DFT results

1. Cl₅K₄Tl in No. 87: HSE06 theoretical min. direct gap 5.00 eV, theoretical band gap including spin-orbit coupling 4.48 eV, theoretical smallest direct gap including spin–orbit coupling (SOC) 4.48 eV
2. B₂BaO₆Rh in No. 148: r2SCAN 298 K rms displacement ⟨u_c²⟩^(1/2) of oxygen atoms 0.117 Å, rms displacement of O perpendicular to c at 298 K 0.089 Å